Simulation summary

Formula & Space group & System & Functional & Remark & Result & observed \\
\hline
hexagonal SnNb₃Se₆ (tin niobium selenide) & P6₃22 & - & r²SCAN & - & L* 68; CIELAB a* 2; b* value -5; C* value in CIELAB color space 5 & - \\
SrNiCu2 & R3m & (11-20) surface, 4.1 Å film & AM05 & - & electron work function 3.24 eV & - \\
PaOTe & P4/nmm & - & r²SCAN & - & cell volume per atom 23.3 Å3/atom & - \\
BaVF5 & P212121 & - & r2SCAN+U and HSE06 & - & static dielectric constant ε0 9.1 & - \\
hexagonal MgTa₂N₃ (magnesium tantalum nitride) & P6₃/mcm & gap: HSE06, wavelength: 248, period: 100, width: 30, height: 150 & an index that was given by hand & with an index that was given by hand & wire-grid polarizer extinction ratio at 248 nm 47.1 dB; wire-grid polarizer transmittance at 248 nm 42 %; n (film, λ = 248 nm) 2.66; film extinction coefficient at 248 nm 1.58 & - \\
rhombohedral K₄CaPu₃O₈ (potassium calcium plutonium oxide) & R3̄m & - & r²SCAN & - & total magnetic moment per atom 0.88 μB per atom & - \\
BaNpO3 & Pm-3m & - & PBEsol+U & - & cell volume per atom 17.2 Å3/atom & - \\
PbSb2O6-type CaSb₂O₆ & - & - & DD-r2SCANH with spin-orbit coupling & - & calculated VBM–CBM gap 6.34 eV & band gap 3.6 eV (layered structure) \\
hexagonal Ce1 Cs1 S1 Te1 & P6̄m2 & - & r2SCAN+rVV10 & - & ab-plane effective electron mass 5.2 m₀; conduction-band effective mass along c 4.8 m₀ & - \\
tetragonal CuMg₂AlSe₄ (copper magnesium aluminum selenide) & I4̄2m & Mg-site vacancy, Δμ at the growth limit of lowest defect ΔHf & r2SCAN with HSE06 band edges & - & E_f(q = +2, EF = E_VBM) 2.13 eV; E_f(q = -2, EF = E_VBM) 3.68 eV & - \\
tetragonal Hf₃Ag intermetallic & P4/mmm & - & optPBE-vdW & - & lowest zone-center optical phonon frequency (negative if imaginary) 84.86 cm^-1 & - \\
CaGeWO6 & P-31c & at 600 K & r²SCAN & - & a-axis lattice thermal conductivity 3.1 W/(m K); lattice thermal conductivity along [010] 3.1 W/(m K); c-axis lattice thermal conductivity 1.6 W/(m K) & - \\